First-principles data

HSE06 gives Cl4 In1 K1 (I-4) (remark: doubtful: it relaxed to a cell whose proportions differ from the given one's by over 8%) a unit cell volume (12 atoms) of 461.2 Å³ and a volume per atom of 38.43 Å³.

PBE gives In1 N4 Ti3 (Pm-3m) a unit cell volume of 84.29 Å³ and a number of formula units Z of 1.

HSE06+D3(BJ) gives monoclinic GaTe (C2/m) a volume of the unit cell (Z = 12) of 685.1 Å³.

PBEsol predicts that Ca1 H6 Ni2 Sr1 (Fm-3m) has a volume of the conventional unit cell of 359.2 Å³ and a number of formula units Z of 4.